{"formula": "Mo₃Se₂S₄", "sg": "P3m1, #156", "xc": "r2SCAN+rVV10", "average electron effective mass [m₀]": 0.66}
{"formula": "KIn₂CrF₆", "sg": "Pnnm, #58", "xc": "r2SCAN+U", "total magnetic moment per atom [μ_B/atom]": 0.3}
{"formula": "MnRh₄CuAl₂", "sg": "P4/mmm, #123", "xc": "r2SCAN meta-GGA", "modulus of elasticity in shear [GPa]": 95.1, "Young's modulus (Y) [GPa]": 247, "Poisson ratio": 0.30, "ρ_calc [g/cm^3]": 9.16, "bulk modulus of elasticity [GPa]": 205, "universal anisotropy index (5G_V/GR + KV/KR − 6)": 0.59}
{"formula": "Ca8AuSb5", "sg": "I-4", "xc": "r2SCAN+rVV10", "compression modulus [GPa]": 42}